- Pd12PtZn3 (P4/mmm): r2SCAN meta-GGA R at λ = 450 nm 62 %, R at λ = 550 nm 63 %, R at λ = 633 nm 70 %, R at λ = 650 nm 71 %
- monoclinic BaSb$_2$B$_4$O$_{12}$ (C2/c, monoclinic): r2SCAN meta-GGA Fröhlich α (electrons) 3.42, electron polaron binding energy 173 meV, electron polaron mass 1.5 m₀, valence-band Fröhlich constant 8.24, effective longitudinal optical phonon frequency 48 meV
- monoclinic TaAlCa$_2$O$_6$ (C2/m, monoclinic): r2SCAN meta-GGA atomic volume 11.1 Å³ per atom
- trigonal SnLaSbO6 (P312, No. 149), T/K = 600: r2SCAN meta-GGA lattice thermal conductivity along the a axis 4.7 W m-1 K-1, lattice contribution to the b-axis thermal conductivity 4.7 W m-1 K-1, c-axis lattice thermal conductivity 3.2 W m-1 K-1
- Rb2LiPSe4 (Fddd): r²SCAN+rVV10 electron effective mass m* 2.40 m₀
- cubic Zn$_3$BaAs$_3$ (Pm$\bar{3}$n, cubic): r2SCAN meta-GGA avg. Bader charge (Ba) 1.51 e, avg. Bader charge (Zn) 0.43 e, avg. Bader charge (As) -0.94 e
- SrN2 (I4/mmm): HSE06 hybrid DFT theoretical E$_g$^dir 1.70 eV
- orthorhombic In$_3$PdCa$_2$ (Pmm2, orthorhombic): r2SCAN meta-GGA hyperbolic window width 0.00 eV, absorptive part ε$_2$ of the interband dielectric function averaged from 800 to 2500 nm 21
- tetragonal RhFeTeO$_6$ (P4$_2$nm, tetragonal): r²SCAN+U total magnetic moment per atom 0.00 μB/atom
- monoclinic LaSi$_3$As$_5$ (P2$_1$, monoclinic): r²SCAN+rVV10 total magnetic moment per atom 0.00 μB/atom
- cubic ScBa$_2$AsO$_6$ (Fm$\bar{3}$m, cubic): r2SCAN meta-GGA bulk modulus B 162 GPa
- monoclinic Ba$_2$B$_2$O$_5$ (P2$_1$/c, monoclinic), 300 K: r2SCAN meta-GGA frequency at 50% cumulative lattice thermal conductivity for 100 nm grains 40 cm⁻¹, frequency at 90% cumulative lattice thermal conductivity for 100 nm grains 108 cm⁻¹